Simulation summary

Formula  Symmetry  Method  Cell volume (Z = 1) [Å³]  Volume per atom [Å³]
zinc magnesium sulfide ZnMg2S3  #156  vdW-DF  138.6  23.10